Within DFT (r2SCAN), WMo<sub>2</sub>Tc<sub>3</sub>Al in P4/mmm is found to have a magnetic moment of 0.00 μB/formula unit.
spinel GeFe<sub>2</sub>O<sub>4</sub> was studied in DFT-PBEsol (remark: other calculations of this phase find no net moment), where its magnetic moment equals 8.00 μB/formula unit.
GeReS<sub>3</sub> in P2<sub>1</sub>/c was studied in DFT (r2SCAN), where its magnetic moment equals 0.00 μB/formula unit.
Cu<sub>2</sub>HgSiSeS<sub>3</sub> in Cm was studied in DFT (r2SCAN), where its magnetic moment equals 0.00 μB/formula unit.
Pb2RuIrO7 in Imma was studied in DFT (r2SCAN), where its magnetic moment equals 0.00 μB/formula unit.
Fe<sub>2</sub>AlB<sub>2</sub> in P4/mbm was studied in DFT (r2SCAN), where its magnetic moment equals 2.99 μB/formula unit.
Cu<sub>2</sub>AuVS<sub>4</sub> in P-42m was studied in DFT (r2SCAN), where its magnetic moment equals 0.00 μB/formula unit.
Within r2SCAN+rVV10, MgScInS<sub>4</sub> in Imma is found to have a magnetic moment of 0.00 μB/formula unit.